pyrochlore-type scandium disilicate, Ni<sub>Sc</sub> defect
functional: r2SCAN with HSE06 band edges
unpaired electrons (charge -1): 2
unpaired electrons (charge -2): 1

HgZn<sub>3</sub>Se<sub>4</sub> (space group Pmn2<sub>1</sub>, #31), Zn<sub>i</sub> defect
functional: r2SCAN+rVV10 with HSE06 band edges
unpaired electrons (charge +2): 0.00
unpaired electrons (charge +1): 1
unpaired electrons (charge 0): 0.00

AgMoO2(PO4) (space group P21/c), N on O's site, site 4e at 0.04 0.16 0.76
functional: r2SCAN with HSE06 band edges
unpaired electrons (charge 0): 1
unpaired electrons (charge -1): 0.00

Ba<sub>2</sub>Nb<sub>2</sub>O<sub>7</sub> (space group Cmc2<sub>1</sub>, #36), C<sub>O</sub> defect, site 4a: 0 0.4 0.28
functional: r2SCAN with HSE06 band edges
remark: further charges may be stable
unpaired electrons (charge +4): 0.00
unpaired electrons (charge +3): 1
unpaired electrons (charge +2): 0.00
unpaired electrons (charge -2): 0.00

AgPO<sub>3</sub> (silver metaphosphate) (space group P2<sub>1</sub>/c, #14), Li<sub>i</sub> defect
functional: r2SCAN with HSE06 band edges
remark: further charges may be stable
unpaired electrons (charge +1): 0.00
unpaired electrons (charge 0): 1

fergusonite lutetium niobate, Nb<sub>i</sub> defect
functional: r2SCAN with HSE06 band edges
unpaired electrons (charge +5): 0.00
unpaired electrons (charge +4): 1
unpaired electrons (charge +3): 0.00
unpaired electrons (charge +2): 1
unpaired electrons (charge +1): 0.00
unpaired electrons (charge 0): 1

BaZn3V2O8(OH)2 (space group R-3m), Si on V's site
functional: r2SCAN with HSE06 band edges
remark: By its imaginary polar vibration the perfect crystal would distort at 0 K, and these numbers are for the undistorted form
unpaired electrons (charge 0): 1
unpaired electrons (charge -1): 0.00

Sc<sub>2</sub>Se<sub>2</sub>S (space group C2/m, #12), Se<sub>i</sub> defect
functional: r2SCAN with HSE06 band edges
unpaired electrons (charge +2): 0.00
unpaired electrons (charge +1): 1
unpaired electrons (charge 0): 0.00